First-principles data

We ran HSE06 on trigonal RbCsGeF₆ (space group #156) and found that its volume of the unit cell (9 atoms) is 166.1 Å³ and its volume per atom is 18.46 Å³.

When LiIn2SbTe2 (space group I-4m2) is calculated with r2SCAN, the volume of the unit cell is 407.2 Å³ and the number of formula units Z is 2.

We ran r2SCAN on hexagonal Sn₂Mn₃Ca₃Ge (space group #189) and found that its volume of the unit cell (9 atoms) is 211.1 Å³.

We ran PBEsol on cubic Co₃Mn (space group #221) (remark: doubtful) and found that its volume of the unit cell (Z = 1) is 39.78 Å³.

We ran PET-OMAD-S (machine-learned potential) on perovskite-type Sc₃BIn and found that its volume of the unit cell is 99.62 Å³ and its number of atoms in the cell is 5.

When cubic NiSc (space group #221) is calculated with r2SCAN, the volume of the unit cell is 31.14 Å³ and the number of atoms in the cell is 2.

We ran PBE on cubic perovskite TaSrO₃ and found that its volume of the unit cell (Z = 1) is 67.05 Å³.

When tetragonal CuB₂O₄ (space group #132) is calculated with r²SCAN+U, the volume of the unit cell (14 atoms) is 113.5 Å³.

We ran rVV10 on tetragonal PdCo₂Fe₄Mn (space group #139) and found that its volume of the unit cell is 199.8 Å³, its number of formula units Z is 2 and its volume per atom is 12.49 Å³.

When triclinic TiHf₂O₅ (space group #1) is calculated with r²SCAN+U, the volume of the unit cell is 688.8 Å³, the number of formula units Z is 7 and the volume per atom is 12.30 Å³.

We ran PBE on tetragonal Fe₁₀Ti₃Si₇ (space group #139) and found that its volume of the unit cell (Z = 2) is 444.0 Å³.

We ran r2SCAN on orthorhombic SbSeI (space group #62) and found that its volume of the unit cell is 432.4 Å³ and its number of atoms in the cell is 12.

We ran PBE on TbMo3Fe9 (space group Imm2) and found that its volume of the unit cell is 351.0 Å³, its number of formula units Z is 2 and its volume per atom is 13.50 Å³.

When rhombohedral FeMn₄V₅ (space group #166) is calculated with r2SCAN, the volume of the unit cell (hexagonal axes, Z = 3) is 399.0 Å³.

When tetragonal Al₄CN₂O (space group #121) is calculated with BEEF-vdW, the volume of the unit cell (Z = 2) is 177.0 Å³.

We ran r²SCAN+rVV10 on orthorhombic Yb₃SiO (space group #62) and found that its volume of the unit cell (Z = 4) is 394.2 Å³.

When hexagonal Pt₃SnGe₂ (space group #191) is calculated with HSE06, the volume of the unit cell (6 atoms) is 112.6 Å³.

We ran PET-OMat-S (machine-learned potential) on trigonal Sn₆Cu₃Ag₂Pd (space group #156) and found that its volume of the unit cell (Z = 1) is 254.2 Å³.

When Cs2PdTe (space group Cmcm) is calculated with HSE06, the volume of the unit cell is 642.2 Å³ and the number of formula units Z is 4.

When monoclinic Zr₂Mg (space group #12) is calculated with HSE06, the volume of the unit cell is 141.1 Å³ and the number of atoms in the cell is 6.

We ran LDA on monoclinic ordered AlP₀.₆As₀.₄ (space group #5) and found that its volume of the unit cell (20 atoms) is 419.3 Å³ and its volume per atom is 20.96 Å³.

We ran PBEsol on rhombohedral Ni₃Si₂ (space group #166) and found that its volume of the unit cell (hexagonal axes) is 357.5 Å³, its number of atoms in the cell is 30 and its volume per atom is 11.92 Å³.

When tetragonal Ni₄MnCo₂Fe (space group #115) is calculated with PBEsol, the volume of the unit cell (8 atoms) is 85.66 Å³ and the volume per atom is 10.71 Å³.

When Ir2Ni2Ge3Si (space group Pm) is calculated with PBEsol, the volume of the unit cell is 113.5 Å³ and the number of atoms in the cell is 8.